First-principles data

| Compound | Space group | Case | Method | Remark | Result |
|---|---|---|---|---|---|
| Cu1 Mo4 Pt3 | Cmm2 | - | rev-vdW-DF2 | - | DOS within ~0.2 eV of E$_{F}$ 0.656 states/eV per atom |
| RuSi | Pnma | on the lattice of PtSi | r²SCAN-L | - | DOS within ~0.2 eV of E$_{F}$ 0.969 states/eV per atom |
| LaYRu2Co2B4 | C222 | - | rev-vdW-DF2 | - | DOS within ~0.2 eV of E$_{F}$ 0.294 states/eV per atom |
| Ba1 Pd2 Sb2 Zr1 | P$\bar{3}$m1 | - | DFT (LDA) | - | DOS within ~0.2 eV of E$_{F}$ 0.510 states/eV per atom |
| CoIrGe2 | P21 | -0.8% uniaxial strain along [001] | DFT-PBEsol | - | DOS within ~0.2 eV of E$_{F}$ 0.376 states/eV per atom |
| sodium ozonide (NaO$_{3}$) | P2$_{1}$ | - | DFT-r2SCAN | - | DOS within ~0.2 eV of E$_{F}$ 1.143 states/eV per atom |
| Al1 Ba1 Mg1 Zn1 | F$\bar{4}$3m | under 1.5 GPa pressure | DFT-r2SCAN | - | DOS within ~0.2 eV of E$_{F}$ 0.428 states/eV per atom; mean carrier speed at the Fermi energy 7.317 10⁵ m/s |
| CsCl-type CoSi | Pm-3m | -0.8% uniaxial strain along [001] | DFT-r2SCAN | doubtful: the average over energy may be far from the value at the Fermi level itself, and can even change the other way | DOS within ~0.2 eV of E$_{F}$ 0.525 states/eV per atom |
| Au2 Sr1 Zn1 | R$\bar{3}$m | lattice fixed to that of SrRh$_{2}$Zn | DFT-r2SCAN | - | DOS within ~0.2 eV of E$_{F}$ 0.368 states/eV per atom; mean carrier speed at the Fermi energy 8.250 10⁵ m/s; polarization-averaged intraband plasma energy 6.082 eV; in-plane Drude plasma frequency 7.037 eV; ω$_{p}$ ∥ c 3.457 eV; mean ρ$_{0}$ × λ over crystal directions 13.29 10⁻¹⁶ Ω m² |
| C4 Ta1 V5 (100) | C2/m | 12.3-Å-thick slab | DFT-PBEsol | - | DOS within ~0.2 eV of E$_{F}$ 0.842 states/eV per atom |
| C2 Ge1 Si5 | Pmm2 | +2.4% axial strain in the [100] direction | r²SCAN+SOC | - | DOS within ~0.2 eV of E$_{F}$ 0.033 states/eV per atom; E(ε) − E(0) 5.903 meV per atom; σ$_{uniaxial}$ (tensile > 0) 5.249 GPa |
| Zr2RuSi2 | Immm | +0.5% uniaxial strain along [001] | r²SCAN+SOC | - | DOS within ~0.2 eV of E$_{F}$ 0.517 states/eV per atom; E(ε) − E(0) 0.377 meV per atom; σ$_{uniaxial}$ (tensile > 0) 1.421 GPa |
| Rh1 Sc2 Zn3 | R$\bar{3}$m | - | DFT-PBEsol | - | DOS within ~0.2 eV of E$_{F}$ 0.816 states/eV per atom; G$_{VRH}$ 52.37 GPa; E$_{VRH}$ 136.9 GPa; elastic constant C$_{11}$ 174.5 GPa; elastic constant C$_{12}$ 89.97 GPa; elastic constant C$_{13}$ 83.96 GPa |
| Cu2 Ge1 P1 Sr1 | I4mm | lattice fixed to that of SrPd$_{2}$GeP | DFT-PBEsol | - | DOS within ~0.2 eV of E$_{F}$ 0.281 states/eV per atom; polarization-averaged intraband plasma energy 4.399 eV; in-plane Drude plasma frequency 4.531 eV; ω$_{p}$ ∥ c 4.125 eV; mean ρ$_{0}$ × λ over crystal directions 18.26 10⁻¹⁶ Ω m²; basal-plane ρλ 17.61 10⁻¹⁶ Ω m² |
| Au2 Ga1 Mg1 | P6$_{3}$/mmc | - | DFT (LDA) | - | DOS within ~0.2 eV of E$_{F}$ 0.223 states/eV per atom |
| V2Al | Cmcm | +3% biaxial strain in the (010) plane | vdW-DF-cx | - | DOS within ~0.2 eV of E$_{F}$ 1.025 states/eV per atom |
| La1 Mg2 Zn2 | I4/mmm | -2% (110) biaxial strain | r²SCAN+SOC | - | DOS within ~0.2 eV of E$_{F}$ 0.795 states/eV per atom; E(ε) − E(0) 5.987 meV per atom; average in-plane stress (tensile positive) -2.117 GPa |
| B3 In2 P2 Sb3 | Imm2 | lattice fixed to that of In$_{2}$B$_{3}$As$_{2}$Sb$_{3}$ | DFT-HSE06 | - | DOS within ~0.2 eV of E$_{F}$ 0.087 states/eV per atom |
| heazlewoodite (nickel subsulfide) | - | - | DFT-PBEsol | - | DOS within ~0.2 eV of E$_{F}$ 0.382 states/eV per atom; polarization-averaged intraband plasma energy 3.134 eV; in-plane Drude plasma frequency 3.078 eV; ω$_{p}$ ∥ c 3.241 eV; mean ρ$_{0}$ × λ over crystal directions 18.91 10⁻¹⁶ Ω m²; basal-plane ρλ 19.53 10⁻¹⁶ Ω m² |
| V3Cr | Fm-3m | - | DFT (LDA) | - | DOS within ~0.2 eV of E$_{F}$ 1.350 states/eV per atom; mean carrier speed at the Fermi energy 4.174 10⁵ m/s |
| O4 Sr2 Ta1 | I4/mmm | under 2 GPa pressure | DFT-PBEsol | - | DOS within ~0.2 eV of E$_{F}$ 0.337 states/eV per atom |
| Ag2 Mg3 Rh1 | P4/mmm | - | r²SCAN+SOC | - | DOS within ~0.2 eV of E$_{F}$ 0.284 states/eV per atom |
| trichromium silicide (Cr$_{3}$Si) | Fm$\bar{3}$m | +1.6% axial strain in the [001] direction | DFT-PBEsol | - | DOS within ~0.2 eV of E$_{F}$ 0.852 states/eV per atom; mean carrier speed at the Fermi energy 2.931 10⁵ m/s; spin polarisation near the Fermi level -2.46 %; maximum local spin moment 0.629 Bohr magnetons; E(ε) − E(0) 1.363 meV per atom; σ$_{uniaxial}$ (tensile > 0) 2.257 GPa |
| N2 Nb1 V1 | Imm2 | +1.2% axial strain in the [001] direction | OFR2 | - | DOS within ~0.2 eV of E$_{F}$ 0.134 states/eV per atom |